According to r2SCAN+rVV10 with HSE06 band edges, Pd(001) on HfO2(100) (polar orthorhombic hafnia structure) has a Schottky barrier to the conduction band of 2.47 eV.
At the r2SCAN level, ordered Sr0.2Ca0.8O (C2/m, #12) (600 K) shows a frequency below which phonons contribute 50% of κL of 87 cm-1 and a frequency below which phonons contribute 90% of κL of 247 cm-1.
According to HSE06+D3, the cadmium beryllium telluride CdBeTe2 (I-42d, #122) has a formation energy of -0.4 eV/atom.
At the r2SCAN+U level, NiCr3(SO4)6 (R3, #146) shows a root mean square atomic displacement (O, ∥ c, 298 K) of 0.117 Å and an O RMS displacement ⊥ c at 298 K of 0.107 Å.